First-principles data

| Compound | Space group | Case | Method | Lattice thermal conductivity within one 100 nm grain (a) [W/(m K)] | Lattice thermal conductivity within one 100 nm grain (b) [W/(m K)] | Lattice thermal conductivity within one 100 nm grain (c) [W/(m K)] |
|---|---|---|---|---|---|---|
| ZnBeTe2 | I-42d | at 300 K | r2SCAN+rVV10 | 6.7 | 6.7 | 5.6 |
| Sm(SeO3)Cl | Pnma | at 300 K | r²SCAN | 0.75 | 2.2 | 1.3 |